Formula	Symmetry	Case	Method	Result
hexagonal Ba3Te2O9	P6_3/mmc	element: O	r2SCAN+rVV10, harmonic, at constant volume	harmonic heat capacity at 298 K by r2SCAN 274 J/(mol K)
monoclinic Pt2IrRuLa8	P2/m	-	r2SCAN	energy above hull 46 meV/atom; cohesive energy 5.35 eV/atom; states at Fermi level 0.79 per eV per atom; unenhanced Sommerfeld coefficient 22.3 mJ/(mol K²); density 7.51 g/cm³; formation energy with spin-orbit coupling -0.647 eV/atom